Simulation summary

Compound	Symmetry	Theory	Result
Ge$_2$Te$_3$	C2/m	r2SCAN+D4	exfoliation energy 12.3 meV/Å²
Pb5Sn5Se9S	Pmc21	vdW-DF3-opt2	exfoliation energy 32.1 meV/Å²
α-platinum dioxide	P$\bar{3}$m1	r2SCAN+rVV10	exfoliation energy 29.9 meV/Å²
Bi$_2$SeS$_2$	R$\bar{3}$m	r2SCAN+rVV10	exfoliation energy 17.1 meV/Å²; exfoliation energy 49 meV/atom; layer ionisation energy 6.63 eV
BiS2	Cmc21	r2SCAN+rVV10	exfoliation energy 27.6 meV/Å²; exfoliation energy without the dispersion term 12.7 meV/Å²
MnBr$_2$ (manganese(II) bromide)	P$\bar{3}$m1	r2SCAN+U+rVV10	exfoliation energy 12.7 meV/Å²; exfoliation energy 55 meV/atom; layer ionisation energy 6.85 eV; layer electron affinity 3.33 eV
GaGeS	R$\bar{3}$m	r2SCAN+rVV10	exfoliation energy 16.1 meV/Å²; exfoliation energy 33 meV/atom; layer ionisation energy 4.94 eV; layer electron affinity 4.37 eV; layer thickness between outermost nuclei 7.70 Å
Mn$_3$CrTe$_8$	R$\bar{3}$m	r2SCAN+rVV10	exfoliation energy 22.0 meV/Å²; exfoliation energy 93 meV/atom; exfoliation energy from a better stacking 23.8 meV/Å²; layer states at Fermi level 0.22 per eV per atom; layer work function 5.04 eV
Ge4Se9	Pca21	r2SCAN+D4	exfoliation energy 10.7 meV/Å²
MnPS$_3$ (manganese phosphorus trisulfide)	C2/m	r2SCAN+rVV10	exfoliation energy 16.4 meV/Å²; exfoliation energy without the dispersion term 2.97 meV/Å²
C$_{10}$H$_{16}$CaCuO$_{10}$	P$\bar{1}$	r2SCAN+rVV10	exfoliation energy 11.9 meV/Å²; exfoliation energy 14 meV/atom; layer ionisation energy 5.55 eV; layer electron affinity 3.69 eV
Sn$_2$O$_3$ (tin sesquioxide)	P2$_1$/c	optB86b-vdW	exfoliation energy 24.6 meV/Å²
Pb$_2$TeBr$_2$	P$\bar{3}$m1	r2SCAN+rVV10	exfoliation energy 12.7 meV/Å²; exfoliation energy 45 meV/atom; layer ionisation energy 6.54 eV; layer electron affinity 4.36 eV
TlNpBr$_4$	C2/c	r2SCAN+rVV10	exfoliation energy 10.9 meV/Å²; exfoliation energy 69 meV/atom; layer ionisation energy 5.61 eV
MgGa$_2$Te$_2$S$_2$	R$\bar{3}$m	r2SCAN+rVV10	exfoliation energy 15.4 meV/Å²